hexagonal SSeZr4 [No. 187] was studied in LDA, where its calculated band gap equals 0.0 eV. Within HSE06, rhombohedral F12NiRh3Tl2 [No. 166] is found to have a calculated band gap of 0.0 eV. Within WC, orthorhombic CuIrN2Sr2 [No. 47] is found to have a calculated band gap of 0.0 eV. Within r2SCAN, tetragonal La2Pd3Sb4Zn [No. 115] is found to have a calculated band gap of 0.0 eV.